{"formula": "CoTi3CGe2", "sg": "Fd-3m", "xc": "GGA-PBE", "volume of the conventional unit cell [Å³]": 1462, "number of formula units Z": 16}
{"formula": "stannite CoCu2GeSe4", "xc": "r²SCAN", "unit cell volume (Z = 2) [Å³]": 341.6}
{"formula": "AlGaP2", "sg": "P-4m2", "xc": "r²SCAN", "unit-cell volume [Å³]": 162.9, "number of formula units Z": 2}
{"formula": "nickeline (NiAs)", "sg": "P63/mmc", "xc": "PET-OMat-S (machine-learned potential)", "volume of the conventional unit cell [Å³]": 57.48, "number of formula units Z": 2}
{"formula": "Pd4Li4Ge", "sg": "I4/mmm", "xc": "HSE06", "cell volume (18 atoms) [Å³]": 248.5, "volume per atom [Å³]": 13.81}
{"formula": "ZnFe5V4", "sg": "P4/mmm", "xc": "r²SCAN", "unit cell volume (Z = 1) [Å³]": 125.5}
{"formula": "Li2CdSiO4", "sg": "Pmn21", "xc": "r²SCAN", "unit cell volume [Å³]": 174.7, "number of atoms in the cell": 16, "volume per atom [Å³]": 10.92}
{"formula": "MoTi3Si3Ge", "sg": "Pmm2", "xc": "PET-MAD-S 1.6 (machine-learned potential)", "unit cell volume [Å³]": 118.4, "number of formula units Z": 1}